First-principles data

Within r2SCAN with HSE06 band edges, antimony incorporated on the germanium sublattice in Ga$_2$BaGe$_2$O$_8$ (P2$_1$/c) (site 4e at 0.44 0.7 0.07) is found to have a (0/+) donor level above the valence band of 3.54 eV, a (0/+) donor level below the conduction band of 1.78 eV, a (-/0) acceptor level above the valence band of 3.58 eV and a (-/0) acceptor level below the conduction band of 1.75 eV. Within r2SCAN + SOC, holes in thallium iodate (R3m) is found to have a maximum S²σ/τ at room temperature for abs(S) ≥ 100 μV/K of 5.1 ×10¹⁰ W/(m K² s). Within DFT (r2SCAN), Mn$_3$Ti$_3$Ge$_2$Si (P$\bar{6}$2m) is found to have a ⟨q$_{Bader}$⟩(Ti) of 1.30 e, a ⟨q$_{Bader}$⟩(Mn) of 0.15 e, a ⟨q$_{Bader}$⟩(Ge) of -1.56 e and a ⟨q$_{Bader}$⟩(Si) of -1.24 e. Within DFT (r2SCAN), Ca3Al2Ge2 (Immm) is found to have a magnetization M of 0.0 μB/atom. Within DFT (r2SCAN), YRhCuAu (Pmmm) is found to have a bare Drude plasma energy of 3.47 eV, a minimum unscreened plasma energy over polarizations of 3.37 eV, a lowest bulk plasmon energy of 12.68 eV, an opaque-surface solar absorptance α$_{sol}$ of 42 %, a luminous transmittance T$_{lum}$ for a 10 nm thin film of 16 % and a hyperbolic bandwidth of 0.00 eV. Zn$_5$ZrMg$_4$ (P4/mmm) was studied in DFT (r2SCAN), where its C$_{abs}$/V of a small sphere in water (400–700 nm) equals 11 μm²/μm³ and its C$_{abs}$/V of a small sphere in water (700–1350 nm) equals 2.4 μm²/μm³. Within r2SCAN+rVV10, ordered Cs$_{0.8}$Rb$_{0.2}$Br (Immm) is found to have a bulk modulus K of 14 GPa. SrGe$_2$P$_2$ (R$\bar{3}$m) was studied in r2SCAN+rVV10, where its √⟨u²⟩ per Cartesian component for Sr at 0 K equals 0.042 Å, its √⟨u²⟩ per Cartesian component for Ge at 0 K equals 0.045 Å and its √⟨u²⟩ per Cartesian component for P at 0 K equals 0.050 Å. Sc3GeSe2 (Immm) was studied in DFT (r2SCAN), where its highest lattice vibrational frequency equals 256 1/cm, its average phonon frequency equals 176 1/cm, its θ$_D$ (from mean phonon frequency) equals 337 K, its maximum phonon gap width Δω$_{max}$ equals 0 1/cm, its ZPVE equals 32.7 meV/atom and its constant-volume specific heat (Cv, 298 K) equals 0.384 kJ/(kg K). YErLi$_2$Se$_4$ (P2/m) was studied in DFT (r2SCAN), where its electron effective mass at 7° from the c axis equals 0.43 m_e, its electron effective mass along the b axis equals 0.45 m_e and its electron effective mass m* along a direction tilted 7° from the reciprocal axis a* equals 0.59 m_e. A (11$\bar{2}$0) slab of Tb$_5$Ge$_3$C (P6$_3$/mcm) was studied in DFT (r2SCAN), where its WF equals 3.9 eV. Within DFT (PBEsol), a (110) film of CeC2 (about 10 Å thick, with Ca for the outermost Ce) is found to have a magnetization M of 0.1 μB/atom. Within BEEF-vdW, PtSn$_2$HfS$_8$ (C2/m) (-1.5% biaxial strain in the (100) plane) is found to have a strain-induced change in total energy of 2.359 meV/atom and a mean in-plane stress (negative in compression) of -1.062 GPa. BaPd5Al2 (Immm) was studied in DFT (r2SCAN), where its Ba 5p electron count per atom (filled states) equals 5.9, its occupied Ba 5p band centre relative to E$_F$ equals -13.53 eV, its Pd 4d electron count per atom (filled states) equals 9.4, its occupied Pd 4d band centre relative to E$_F$ equals -3.20 eV, its Al 3p electron count per atom (filled states) equals 2.0 and its occupied Al 3p band centre relative to E$_F$ equals -3.57 eV. Within DFT (r2SCAN), a (221) slab of monoclinic MoY$_2$O$_6$ is found to have an E$_{surf}$ of 0.9 J m-2. NpCe$_2$Li$_3$Se$_6$ (C2/m) was studied in DFT (r2SCAN), where its formation energy equals -1.9 eV per atom. Within DFT (r2SCAN), Hf2IrZn (P21/m) is found to have an ω$_p$ of 3.23 eV, a Fermi-surface rms average of v$_F$ of 4.18 ×10⁵ m/s, a product of electrical resistivity ρ and carrier mean free path λ of 20.9 ×10⁻¹⁶ Ω m², a ħω_p,min of 2.58 eV, a largest principal plasma frequency of 3.70 eV and a resistivity × MFP along the best axis of 16.5 ×10⁻¹⁶ Ω m². Ga$_2$AgPt$_9$ (P4/mmm) was studied in DFT (r2SCAN), where its ⟨ε$_2$^inter⟩ (800–2500 nm) equals 46. Within DFT (r2SCAN), InBi$_3$O$_6$ (R$\bar{3}$) is found to have a phonon free energy F$_{ph}$(50 K) of 46 meV/atom, a phonon free energy F$_{ph}$(100 K) of 42 meV/atom, a phonon free energy F$_{ph}$(200 K) of 26 meV/atom, a phonon free energy F$_{ph}$(298 K) of 1 meV/atom, a phonon free energy F$_{ph}$(600 K) of -117 meV/atom and a phonon free energy F$_{ph}$(1000 K) of -330 meV/atom. Within PET-OMAD-S (machine-learned potential), Rh$_2$IrHf (P4/mmm) (remark: without LO-TO splitting) is found to have a maximum zone-center phonon frequency (no LO-TO splitting) of 206 1/cm. Within DFT (r2SCAN), AlNi$_4$Sc$_5$ (P4/mmm) is found to have a L* of 69, a color coordinate a* of 2, a colour coordinate b* of 0.00 and a CIE 1976 a,b chroma of 2. Within r2SCAN with HSE06 band edges, B vacancy in Ba2MgB6O12 (R-3) is found to have a (0/+) donor level above the valence band of 2.33 eV, a (0/+) donor level below the conduction band of 4.86 eV, a (-/0) acceptor level above the valence band of 2.63 eV, a (-/0) acceptor level below the conduction band of 4.56 eV, a (2-/-) double acceptor level above the valence band of 3.40 eV and a (2-/-) double acceptor level below the conduction band of 3.79 eV. Within DFT (r2SCAN), a (0001) slab of LiSiC (P6$_3$/mmc) is found to have an E$_{surf}$ of 0.2 J m-2. Gd2PI2 (P-3m1) (orbitals: Gd I P) was studied in r2SCAN+rVV10, where its IP of the freestanding monolayer equals 4.11 eV, its vacuum potential step across an isolated monolayer equals 0.00 eV, its calculated band gap increase from bulk to freestanding monolayer equals 0.00 eV, its areal magnetization of an isolated monolayer equals 0 μB per nm² and its E$_{exfol}$ equals 14.9 meV/Å^2.